Li7SbO6 (R3)
functional: r2SCAN
number of electrons in occupied 5s states per Sb atom: 0.7
DOS-weighted average of E − E_VBM over occupied Sb 5s states: -7.01 eV
number of electrons in occupied 5p states per Sb atom: 1.1
DOS-weighted average of E − E_VBM over occupied Sb 5p states: -3.79 eV
number of electrons in occupied 2p states per O atom: 5.3
DOS-weighted average of E − E_VBM over occupied O 2p states: -1.46 eV

monoclinic Li2 Pb1 Pu1 Se4 (P2/m)
functional: r2SCAN
hole effective mass at 14° from the normal to the ab plane: 0.56 m0
hole eff. mass (b direction): 0.90 m0
hole effective mass m_h* at 14° from [100]: 3.2 m0

monoclinic K1 Nb1 Nd2 O6 (C2/m), (001)-oriented surface
functional: HSE06, as a correction to r2SCAN+rVV10
remark: 4f levels left out
surface HSE06 ionisation potential (IP): 5.14 eV
surface HSE06 electron affinity: -0.01 eV

Ba2PaAmO6 (R-3m)
functional: r2SCAN
magnitude of the Am spin magnetic moment with spin-orbit coupling: 5.12 Bohr magnetons

V4MoWMnFe (Pmm2), 1 + 1 superlattice
functional: SevenNet-0 (machine-learned potential)
Hill shear modulus: 19.16 GPa
E_Hill: 55.77 GPa
maximum phonon frequency at Γ (simulation cell): 240.4 cm-1
Poisson's ratio ν_H in the Hill approximation: 0.455
polycrystalline longitudinal sound velocity: 5.008 km s⁻¹
isotropic aggregate V_S: 1.434 km s⁻¹

tetragonal F1 H5 K2 Si1 (I4mm)
functional: r2SCAN
E_f: -0.79 eV atom⁻¹

Mo4GeSi7 (Pmm2)
functional: PBEsol
ρ(300 K): 16.8 μΩ cm

TaB2 (0001) on a rhombohedral Al2O3 (0001) substrate
functional: r2SCAN+rVV10 with HSE06 band edges
remark: this method failed a lab check: a barrier's change between two metals on one substrate
barrier height Φ_Bn: 4.16 eV
barrier height Φ_Bp: 4.04 eV

amorphous B57C25N18 at 1.877 g/cm³
functional: r2SCAN+rVV10
remark: a learned potential made the glass
vibrational specific heat (harmonic, T = 500 K): 1.48 J g⁻¹ K⁻¹
vibrational specific heat (harmonic, T = 600 K): 1.63 J g⁻¹ K⁻¹

Ca6S5Se (C2/m), -3% uniaxial strain along [100]
functional: HISS
calculated E_gap: 3.62 eV

orthorhombic Cu2ZnGeS4
functional: r2SCAN
number of electrons in occupied 4p states per Ge atom: 2.2
number of electrons in occupied 3p states per S atom: 4.8
DOS-weighted average of E − E_VBM over occupied S 3p states: -4.33 eV

ScAl3N4 (010) [wurtzite (11-20)]/trigonal GeO2 (10-10)
functional: r2SCAN+rVV10
minimum atom–atom distance between film and substrate: 1.81 Å
interface dipole barrier: -2.22 eV